| Formula | Space group | Theory | Result |
|---|---|---|---|
| CsKPb2Cl6 | R3 | r²SCAN+rVV10 | unsigned quadrupole coupling constant (QCC) of K 1.22 MHz; highest-frequency K NQR line 0.611 MHz |
| tetragonal MgNi2Ga | #123 | r2SCAN | unsigned quadrupole coupling constant (QCC) of Ni 3.46 MHz; highest-frequency Ni NQR line 1.73 MHz; Vzz(Ga) -1.49 ×10²¹ V/m²; EFG asymmetry (Ga) 0.00; unsigned quadrupole coupling constant (QCC) of Ga 6.17 MHz; highest-frequency Ga NQR line 3.09 MHz |
| monoclinic BaSr2WO6 | #14 | r2SCAN | unsigned quadrupole coupling constant (QCC) of Sr 48.7 MHz; highest-frequency Sr NQR line 7.58 MHz; Vzz(W) -6.98 ×10²¹ V/m²; EFG asymmetry (W) 0.93 |
| orthorhombic CaLaPdGa | #38 | r2SCAN | unsigned quadrupole coupling constant (QCC) of La 12.5 MHz; highest-frequency La NQR line 2.67 MHz; Vzz(Pd) 13.9 ×10²¹ V/m²; EFG asymmetry (Pd) 0.02; unsigned quadrupole coupling constant (QCC) of Pd 221 MHz; highest-frequency Pd NQR line 66.4 MHz |
| monoclinic CsNa2Cl3·2H2O | #15 | r2SCAN | unsigned quadrupole coupling constant (QCC) of O 8.67 MHz; highest-frequency O NQR line 2.37 MHz |
| tetragonal Sc2Pt9Ge | #123 | r2SCAN | unsigned quadrupole coupling constant (QCC) of Ge 1.37 MHz; highest-frequency Ge NQR line 0.229 MHz |
| monoclinic AsN2Se2 | #12 | r²SCAN+rVV10 | unsigned quadrupole coupling constant (QCC) of N 5.65 MHz; highest-frequency N NQR line 4.25 MHz; Vzz(Se) -3.02 ×10²¹ V/m²; EFG asymmetry (Se) 0.02 |
| tetragonal Hf2TaNi9 | #123 | r2SCAN | unsigned quadrupole coupling constant (QCC) of Ta 538 MHz; highest-frequency Ta NQR line 115 MHz |